ScNbNi₆ (Pmm2) was studied in r2SCAN meta-GGA, where its Sc 3d contribution to N(E_F) in states per eV per Sc atom equals 0.33, its Nb 4d contribution to N(E_F) in states per eV per Nb atom equals 0.52 and its Ni 3d contribution to N(E_F) in states per eV per Ni atom equals 0.37.
La₂Co₃RuAs₄ (P4̄m2) was studied in r2SCAN meta-GGA, where its La 5d contribution to N(E_F) in states per eV per La atom equals 0.52, its La 4f contribution to N(E_F) in states per eV per La atom equals 0.090, its Co 3d contribution to N(E_F) in states per eV per Co atom equals 0.64, its Ru 4d contribution to N(E_F) in states per eV per Ru atom equals 0.82, its As 4s contribution to N(E_F) in states per eV per As atom equals 0.021 and its As 4p contribution to N(E_F) in states per eV per As atom equals 0.22.
Within r2SCAN meta-GGA, TiVMoMn (P4mm) is found to have a Ti 3d contribution to N(E_F) in states per eV per Ti atom of 1.32, a V 3d contribution to N(E_F) in states per eV per V atom of 0.90, a Mo 4d contribution to N(E_F) in states per eV per Mo atom of 0.78 and a Mn 3d contribution to N(E_F) in states per eV per Mn atom of 0.95.
Within r2SCAN meta-GGA, Pt₃Ag₄ (C2/m) is found to have a Pt 5d contribution to N(E_F) in states per eV per Pt atom of 0.64 and an Ag 4d contribution to N(E_F) in states per eV per Ag atom of 0.052.
Within r2SCAN meta-GGA, Sc₃Au₂Ga₃ (P6̄2m) is found to have a Sc 3d contribution to N(E_F) in states per eV per Sc atom of 0.66, an Au 5d contribution to N(E_F) in states per eV per Au atom of 0.067, a Ga 4s contribution to N(E_F) in states per eV per Ga atom of 0.050 and a Ga 4p contribution to N(E_F) in states per eV per Ga atom of 0.34.
Ba₄PdBi (C2/c) was studied in r2SCAN meta-GGA, where its Ba 5d contribution to N(E_F) in states per eV per Ba atom equals 0.69, its Pd 4d contribution to N(E_F) in states per eV per Pd atom equals 0.039, its Bi 6s contribution to N(E_F) in states per eV per Bi atom equals 0.016 and its Bi 6p contribution to N(E_F) in states per eV per Bi atom equals 0.21.
Within r2SCAN+rVV10, LaHoPdTe₃ (P2₁/m) is found to have a La 5d contribution to N(E_F) in states per eV per La atom of 0.039, a La 4f contribution to N(E_F) in states per eV per La atom of 0.010, a Ho 5d contribution to N(E_F) in states per eV per Ho atom of 0.036, a Pd 4d contribution to N(E_F) in states per eV per Pd atom of 0.049, a Te 5s contribution to N(E_F) in states per eV per Te atom of 0.00 and a Te 5p contribution to N(E_F) in states per eV per Te atom of 0.024.
Within r2SCAN+rVV10, Th₆Si₂PTe₃ (C2/m) is found to have a Th 6d contribution to N(E_F) in states per eV per Th atom of 0.70, a Th 5f contribution to N(E_F) in states per eV per Th atom of 0.30, a Si 3p contribution to N(E_F) in states per eV per Si atom of 0.051, a P 3p contribution to N(E_F) in states per eV per P atom of 0.029, a Te 5s contribution to N(E_F) in states per eV per Te atom of 0.004 and a Te 5p contribution to N(E_F) in states per eV per Te atom of 0.060.
Within r2SCAN meta-GGA, Ca3Cu2Sn3 (C2/m) is found to have a Ca 3d contribution to N(E_F) in states per eV per Ca atom of 0.28, a Cu 3d contribution to N(E_F) in states per eV per Cu atom of 0.067, a Sn 5s contribution to N(E_F) in states per eV per Sn atom of 0.027 and a Sn 5p contribution to N(E_F) in states per eV per Sn atom of 0.35.
Within r2SCAN meta-GGA, Zr₃Zn₂ (P4/mmm) is found to have a Zr 4d contribution to N(E_F) in states per eV per Zr atom of 0.71 and a Zn 3d contribution to N(E_F) in states per eV per Zn atom of 0.008.
Within r2SCAN meta-GGA, PdCuAuIn (F4̄3m) is found to have a Pd 4d contribution to N(E_F) in states per eV per Pd atom of 0.24, a Cu 3d contribution to N(E_F) in states per eV per Cu atom of 0.11, an Au 5d contribution to N(E_F) in states per eV per Au atom of 0.084, an In 5s contribution to N(E_F) in states per eV per In atom of 0.090 and an In 5p contribution to N(E_F) in states per eV per In atom of 0.44.
Ce2PaS6 (Immm) was studied in r2SCAN meta-GGA, where its Ce 5d contribution to N(E_F) in states per eV per Ce atom equals 0.028, its Ce 4f contribution to N(E_F) in states per eV per Ce atom equals 2.70, its Pa 6d contribution to N(E_F) in states per eV per Pa atom equals 0.019, its Pa 5f contribution to N(E_F) in states per eV per Pa atom equals 0.12 and its S 3p contribution to N(E_F) in states per eV per S atom equals 0.038.
Within r2SCAN meta-GGA, Sc₂RhGe (P2₁/m) is found to have a Sc 3d contribution to N(E_F) in states per eV per Sc atom of 0.41, a Rh 4d contribution to N(E_F) in states per eV per Rh atom of 0.21, a Ge 4s contribution to N(E_F) in states per eV per Ge atom of 0.017 and a Ge 4p contribution to N(E_F) in states per eV per Ge atom of 0.29.
Within r2SCAN meta-GGA, Zr₃Ga (Pm3̄m) is found to have a Zr 4d contribution to N(E_F) in states per eV per Zr atom of 0.70, a Ga 4s contribution to N(E_F) in states per eV per Ga atom of 0.015 and a Ga 4p contribution to N(E_F) in states per eV per Ga atom of 0.21.
Within r2SCAN+rVV10, ZnGaSnSb₃ (Imm2) is found to have a Zn 3d contribution to N(E_F) in states per eV per Zn atom of 0.00, a Ga 4s contribution to N(E_F) in states per eV per Ga atom of 0.00, a Ga 4p contribution to N(E_F) in states per eV per Ga atom of 0.001, a Sn 5s contribution to N(E_F) in states per eV per Sn atom of 0.001, a Sn 5p contribution to N(E_F) in states per eV per Sn atom of 0.001 and a Sb 5s contribution to N(E_F) in states per eV per Sb atom of 0.00.
C10H8BrS8 (C2/c) was studied in r2SCAN+rVV10, where its C 2p contribution to N(E_F) in states per eV per C atom equals 0.058, its H 1s contribution to N(E_F) in states per eV per H atom equals 0.001, its S 3p contribution to N(E_F) in states per eV per S atom equals 0.13 and its Br 4p contribution to N(E_F) in states per eV per Br atom equals 0.055.
Within r2SCAN meta-GGA, Ca₂LaMg₅ (I4/mmm) is found to have a Ca 3d contribution to N(E_F) in states per eV per Ca atom of 0.73, a La 5d contribution to N(E_F) in states per eV per La atom of 1.07 and a La 4f contribution to N(E_F) in states per eV per La atom of 0.097.
Within r2SCAN+rVV10, Y₃Te₂S (C2/m) is found to have an Y 4d contribution to N(E_F) in states per eV per Y atom of 0.61, a Te 5s contribution to N(E_F) in states per eV per Te atom of 0.007, a Te 5p contribution to N(E_F) in states per eV per Te atom of 0.057 and a S 3p contribution to N(E_F) in states per eV per S atom of 0.026.
YCoIrB₂ (I4̄m2) was studied in r2SCAN meta-GGA, where its Y 4d contribution to N(E_F) in states per eV per Y atom equals 0.35, its Co 3d contribution to N(E_F) in states per eV per Co atom equals 0.40, its Ir 5d contribution to N(E_F) in states per eV per Ir atom equals 0.22 and its B 2p contribution to N(E_F) in states per eV per B atom equals 0.17.
Nb₁₄MoSn (P4/mmm) was studied in r2SCAN meta-GGA, where its Nb 4d contribution to N(E_F) in states per eV per Nb atom equals 1.02, its Mo 4d contribution to N(E_F) in states per eV per Mo atom equals 0.80, its Sn 5s contribution to N(E_F) in states per eV per Sn atom equals 0.11 and its Sn 5p contribution to N(E_F) in states per eV per Sn atom equals 0.33.
Within r2SCAN meta-GGA, Y₃Co₂Al₇ (R3̄m) is found to have an Y 4d contribution to N(E_F) in states per eV per Y atom of 0.86, a Co 3d contribution to N(E_F) in states per eV per Co atom of 0.96 and an Al 3p contribution to N(E_F) in states per eV per Al atom of 0.26.
Ir₂Al₅ (Cccm) was studied in r2SCAN meta-GGA, where its Ir 5d contribution to N(E_F) in states per eV per Ir atom equals 0.27 and its Al 3p contribution to N(E_F) in states per eV per Al atom equals 0.15.
Within r2SCAN meta-GGA, Sc₂V₄Ga₃C₃ (C2/c) is found to have a Sc 3d contribution to N(E_F) in states per eV per Sc atom of 0.60, a V 3d contribution to N(E_F) in states per eV per V atom of 1.09, a Ga 4s contribution to N(E_F) in states per eV per Ga atom of 0.033, a Ga 4p contribution to N(E_F) in states per eV per Ga atom of 0.14 and a C 2p contribution to N(E_F) in states per eV per C atom of 0.062.
Within r2SCAN meta-GGA, GdPdCd (P6̄2m) is found to have a Gd 5d contribution to N(E_F) in states per eV per Gd atom of 0.94, a Gd 4f contribution to N(E_F) in states per eV per Gd atom of 0.049, a Pd 4d contribution to N(E_F) in states per eV per Pd atom of 0.12 and a Cd 4d contribution to N(E_F) in states per eV per Cd atom of 0.009.